Calculated properties

PET-OMat-S (machine-learned potential) gives Pd3Cu2In2 [C2/m, no. 12] a volume of the unit cell (14 atoms) of 223.0 Å³.

r2SCAN predicts that ScZr2C [P63/mmc] has a volume of the unit cell (Z = 2) of 154.2 Å³ and a volume per atom of 19.27 Å³.

PET-OMAD-S (machine-learned potential) gives Ba2Ag4Sn3P [P-4m2, no. 115] a volume of the unit cell (Z = 1) of 246.7 Å³.

r2SCAN predicts that GdCuOSe [P4/nmm] has a volume of the unit cell (8 atoms) of 133.6 Å³.

r²SCAN+rVV10 predicts that InSn3Se6 [P21/m, no. 11] has a volume of the unit cell of 538.6 Å³ and a number of formula units Z of 2.

r2SCAN predicts that Sr2LaTaO6 [R-3] has a volume of the unit cell (hexagonal axes, Z = 3) of 458.3 Å³.

rev-vdW-DF2 predicts that FeTe2 [P63/mmc, no. 194] has a volume of the unit cell (6 atoms) of 141.4 Å³ and a volume per atom of 23.56 Å³.

PBEsol predicts that rock-salt GeS [Fm-3m] has a volume of the unit cell of 152.0 Å³, a number of atoms in the cell of 8 and a volume per atom of 19.00 Å³.

PET-OMAD-S (machine-learned potential) gives hexagonal Na3Bi [P63/mmc, no. 194] a volume of the unit cell (Z = 2) of 245.0 Å³ and a volume per atom of 30.62 Å³.

rVV10 predicts that PtGeSe2Te2 [P-1] has a volume of the unit cell (12 atoms) of 300.5 Å³.

r²SCAN+D3(BJ) predicts that AgAuB2O4 [C2, no. 5] has a volume of the unit cell of 200.1 Å³, a number of atoms in the cell of 16 and a volume per atom of 12.51 Å³.

TPSS gives NiAs-type VS [P63/mmc, no. 194] a volume of the unit cell (Z = 2) of 53.07 Å³.

HSEsol predicts that InAl3N2Sb2 [Cm, no. 8] has a volume of the unit cell of 318.8 Å³ and a number of formula units Z of 2.

AM05 predicts that LiTl [Fd-3m, no. 227] has a volume of the unit cell of 353.1 Å³, a number of formula units Z of 8 and a volume per atom of 22.07 Å³.

HSE06 gives TiOs2Si [Fm-3m, no. 225] a volume of the unit cell (Z = 4) of 214.3 Å³ and a volume per atom of 13.39 Å³.

r²SCAN+rVV10 gives ZnGa2GeN4 [Pmn21, no. 31] a volume of the unit cell (Z = 2) of 180.5 Å³.

r²SCAN+rVV10 predicts that Pt3TlAs [P4mm, no. 99] has a volume of the unit cell of 93.15 Å³ and a number of formula units Z of 1.

r2SCAN gives InGaTeSe [P2/m, no. 10] a volume of the unit cell of 309.9 Å³ and a number of formula units Z of 3.

PET-MAD-S 1.6 (machine-learned potential) predicts that Au4V2O7 [P-3m1, no. 164] has a volume of the unit cell of 174.7 Å³ and a number of formula units Z of 1.

PBEsol predicts that Y2MnSe4 [Fd-3m, no. 227] has a volume of the unit cell of 1490 Å³ and a number of formula units Z of 8.

PBEsol gives Ti3Rh4Au [R-3m] a volume of the unit cell (hexagonal axes, Z = 3) of 349.9 Å³ and a volume per atom of 14.58 Å³.

r²SCAN+rVV10 gives K5Na3Pt4As8 [Pmm2, no. 25] a volume of the unit cell (20 atoms) of 504.0 Å³ and a volume per atom of 25.20 Å³.

HSE06 predicts that C15 ScAl2 has a volume of the unit cell of 433.0 Å³ and a number of atoms in the cell of 24.

PET-OMAD-S (machine-learned potential) predicts that Mo2HfCN2 [P3m1, no. 156] has a volume of the unit cell of 63.13 Å³, a number of atoms in the cell of 6 and a volume per atom of 10.52 Å³.

r2SCAN gives K2BaOTe [Cmcm, no. 63] a volume of the unit cell of 620.2 Å³ and a number of formula units Z of 4.

PET-OMat-S (machine-learned potential) predicts that TaCoAl5 [P4/mmm, no. 123] has a volume of the unit cell of 108.3 Å³ and a number of formula units Z of 1.

MACE-MPA-0 (machine-learned potential) gives ordered In0.25Ga0.75Sb [R3m, no. 160] a volume of the unit cell (hexagonal axes) of 752.8 Å³ and a number of atoms in the cell of 24.

HISS predicts that AsSe [Fm-3m] has a volume of the unit cell (8 atoms) of 166.3 Å³.

MACE-MPA-0 (machine-learned potential) gives CoFe [Cmmm, no. 65] a volume of the unit cell of 46.40 Å³, a number of formula units Z of 2 and a volume per atom of 11.60 Å³.

r2SCAN predicts that Na2O [Fm-3m, no. 225] has a volume of the unit cell (Z = 4) of 164.8 Å³ and a volume per atom of 13.73 Å³.

PBEsol gives ThPt2Si2 [I4/mmm] a volume of the unit cell (10 atoms) of 176.0 Å³.

MACE-MPA-0 (machine-learned potential) gives In2CoNiSb2 [R3m, no. 160] a volume of the unit cell (hexagonal axes) of 365.9 Å³, a number of formula units Z of 3 and a volume per atom of 20.33 Å³.